[r2SCAN+rVV10] Ru3S5F2 (P21, no. 4): ΔHf = -1.00 eV/atom
[r²SCAN] Ba3SrNb2O9 (P63/mmc, no. 194): mh (∥ ab) = 2.1 m_0